## Cs2KYCl6 in #225
TPSS results
conventional cell volume (40 atoms): 1479 Å³
volume per atom: 36.98 Å³